Q: What does r2SCAN+U shifted to the HSE06 gap give for Cu2FeGaO4 (P-3m1)?
A: The refractive index at long wavelengths is 2.41, the electronic permittivity is 5.82, the refractive index at 589 nm is 3.02, the birefringence at long wavelengths is 0.182, the birefringence at 589 nm is 0.524 and the onset of direct absorption at 1 per μm is 1.94 eV.

Q: What does r2SCAN shifted to the HSE06 gap give for Ba2YCu5S6 (C2/m)?
A: The refractive index at long wavelengths is 2.59, the electronic permittivity is 6.72, the refractive index at 589 nm is 2.83, the birefringence at long wavelengths is 0.093, the birefringence at 589 nm is 0.098 and the onset of direct absorption at 1 per μm is 2.42 eV.